Calculated properties

| Crystal | Space group | Theory | Volume of the unit cell [Å³] | Number of formula units Z |
|---|---|---|---|---|
| Gd2GeSi | Amm2, No. 38 | PBEsol | 176.5 | 2 |